Simulation summary

| Compound | Space group | Theory | Result |
|---|---|---|---|
| Pu2Tl3NaSe6 | C2/m | r2SCAN+rVV10 | absolute local spin moment on Pu including SOC 4.01 μB |
| TiV$_{14}$W | Cmmm, orthorhombic | r2SCAN | absolute local spin moment on Ti including SOC 0.39 μB; total spin mag. moment incl. SO coupling 1.51 μB per formula unit |
| CeGaHIr | P4/nmm, tetragonal | r2SCAN | absolute local spin moment on Ce including SOC 0.73 μB; total spin mag. moment incl. SO coupling 0.85 μB per formula unit |
| AgNa$_{3}$Np$_{2}$Te$_{6}$ | C2/m, monoclinic | r2SCAN+rVV10 | absolute local spin moment on Np including SOC 3.11 μB |